r2SCAN predicts that Ti12Nb6Ir (R-3) has a cell volume (hexagonal axes, 57 atoms) of 1002 Å³.
r2SCAN gives cubic ytterbium (Fm-3m) a volume of the conventional unit cell (4 atoms) of 156.6 Å³.
HSE06 gives MgCuZn (Imma) a conventional cell volume of 185.9 Å³ and a number of atoms in the cell of 12.
PET-OMAD-S (machine-learned potential) predicts that KF (Fm-3m) has a volume of the conventional unit cell (Z = 4) of 149.7 Å³.
r2SCAN+rVV10 predicts that monoclinic KCuHfSe3 (P2_1/m) has a volume of the conventional unit cell of 291.6 Å³ and a number of formula units Z of 2.
r2SCAN+rVV10 predicts that orthorhombic Sr3In2P4 (Pnnm) has a cell volume V (Z = 2) of 479.3 Å³.
PBE gives body-centered cubic gold a unit cell volume (2 atoms) of 35.94 Å³.
r2SCAN gives monoclinic Am(IO3)3 (P2_1/c) a cell volume (52 atoms) of 835.1 Å³ and a volume per atom of 16.06 Å³.
SevenNet-l3i5 (machine-learned potential) predicts that trigonal BaRhBiO6 (P312) has a unit cell volume (9 atoms) of 151.8 Å³.
r2SCAN+D3(BJ) gives trigonal PGaSO6 (P312) a volume of the conventional unit cell of 85.04 Å³ and a number of atoms in the cell of 9.
r2SCAN predicts that tetragonal ScPdPt6 (P4/mmm) has a volume of the unit cell of 123.8 Å³, a number of atoms in the cell of 8 and a volume per atom of 15.48 Å³.
vdW-DF2 gives trigonal Ti5HfCN5 (P3m1) a cell volume (12 atoms) of 127.6 Å³.
r2SCAN gives Sr2LaNbO6 (C2/m) a cell volume V of 303.8 Å³ and a number of formula units Z of 2.
HSE06 gives triclinic Cs2Sb2STe2Se (P1) a unit cell volume of 357.0 Å³ and a number of formula units Z of 1.
r2SCAN predicts that monoclinic TlMnCrSe3 (P2_1/m) has a cell volume (12 atoms) of 293.6 Å³.
r2SCAN+rVV10 gives rhombohedral RbK2InCl6 (R3) a cell volume V (hexagonal axes, 30 atoms) of 953.4 Å³.